* orthorhombic TaW2CN2 (space group Amm2, No. 38): DFT-r2SCAN unit cell volume 125.8 Å³, number of atoms in the cell 12
* orthorhombic sodium monophosphide (space group P2_12_12_1, No. 19): DFT-r2SCAN unit cell volume 340.0 Å³, number of formula units Z 8
* Sc4PdTe (space group Pnma): DFT-r2SCAN conventional cell volume 525.6 Å³, number of atoms in the cell 24, volume per atom 21.90 Å³
* orthorhombic CaHgGe (space group Pnma, No. 62): DFT-PBEsol volume of the conventional unit cell (12 atoms) 271.1 Å³
* monoclinic Sc5Au (space group C2/m, No. 12): DFT-PBEsol unit cell volume (Z = 2) 264.0 Å³, volume per atom 22.00 Å³
* CoPtNi2Al4 (space group I4mm): DFT-r2SCAN cell volume 197.5 Å³, number of formula units Z 2
* rhombohedral InNbF6 (space group R-3, No. 148): DFT-r2SCAN conventional cell volume (hexagonal axes, 24 atoms) 388.1 Å³
* orthorhombic YMo4N5 (space group Pbcm, No. 57): DFT-r2SCAN unit cell volume (Z = 4) 494.8 Å³
* tetragonal Cr2PtPdNi2 (space group P4/mmm, No. 123): DFT-r2SCAN (remark: not the ground state; doubtful) unit-cell volume 73.99 Å³, number of formula units Z 1
* tetragonal SrCuSn (space group P4/nmm, No. 129): HISS+SOC unit cell volume (Z = 2) 157.3 Å³
* rhombohedral calcium zirconate (space group R3c, No. 161): DFT-r2SCAN unit cell volume (hexagonal axes) 397.5 Å³, number of formula units Z 6
* In4N3As (space group Pmm2): PET-OMAD-S (machine-learned potential) volume of the unit cell 144.1 Å³, number of formula units Z 1
* tetragonal AsGa2AlN4 (space group P-42m, No. 111): DFT-PBEsol unit cell volume (8 atoms) 96.68 Å³
* rhombohedral Hf2GeSn (space group R3m, No. 160): DFT-PBE cell volume (hexagonal axes) 268.5 Å³, number of formula units Z 3, volume per atom 22.37 Å³
* Mg2AuAlTe4 (space group I-42m): SevenNet-0 (machine-learned potential) volume of the conventional unit cell (16 atoms) 521.9 Å³, volume per atom 32.62 Å³
* trigonal Y3Zn2Ga (space group P-3m1, No. 164): DFT-r2SCAN volume of the unit cell (Z = 1) 136.0 Å³
* monoclinic AgCdAlTe3 (space group Cc, No. 9): DFT-r2SCAN conventional cell volume (24 atoms) 773.0 Å³
* tetragonal sodium hydroxide (space group P4/nmm, No. 129): r²SCAN+rVV10 volume of the conventional unit cell 60.72 Å³, number of formula units Z 2
* cubic beryllium chloride (space group Ia-3d, No. 230): DFT-r2SCAN cell volume V 1860 Å³, number of formula units Z 24
* rhombohedral Sb2Te3 (space group R-3m): r²SCAN+D3(BJ) volume of the conventional unit cell (hexagonal axes, Z = 3) 490.6 Å³, volume per atom 32.70 Å³
* orthorhombic Rb2MgPo2 (space group Ibam, No. 72): DFT-PBEsol cell volume V 853.1 Å³, number of atoms in the cell 20
* tetragonal ordered Sn0.5Ge0.5S (space group P4mm, No. 99): rev-vdW-DF2 volume of the unit cell 92.82 Å³, number of atoms in the cell 4
* Sc3IrGa2AlGe2 (space group Amm2): DFT-HSE06 cell volume V (18 atoms) 312.3 Å³, volume per atom 17.35 Å³
* tetragonal ordered Sn0.25Si0.75 (space group P-4m2, No. 115): DFT (LDA) cell volume 90.02 Å³, number of atoms in the cell 4